| Crystal | Symmetry | Functional | Result |
|---|---|---|---|
| MgMnSe2 | P-4m2 | SCAN+rVV10 | cell volume 102.0 Å³; number of formula units Z 1 |
| Sr3Mg | #221 | r2SCAN meta-GGA | cell volume (Z = 1) 183.1 Å³; volume per atom 45.78 Å³ |
| UNi3B2 | #191 | r2SCAN meta-GGA | cell volume (6 atoms) 66.48 Å³ |
| HfNiPdSn | F-43m | r2SCAN meta-GGA | cell volume 263.5 Å³; number of atoms in the cell 16 |
| Rb2YPuO6 | #225 | r2SCAN+U | cell volume (40 atoms) 628.8 Å³; volume per atom 15.72 Å³ |
| CuZn5O6 | P-4m2 | SevenNet-l3i5 (machine-learned potential) | cell volume (12 atoms) 147.6 Å³ |
| Na2Tl2SiSe4 | #18 | r2SCAN+rVV10 | cell volume (Z = 2) 514.3 Å³ |
| willemite-II Si3N4 | - | revPBE | cell volume 277.5 Å³; number of atoms in the cell 28 |